Computed values

| Crystal | Symmetry | Theory | Cell volume per atom [A^3/atom] |
|---|---|---|---|
| PdBaGe3 | I4mm, tetragonal | MACE-MPA-0 (machine-learned potential) | 22.5 |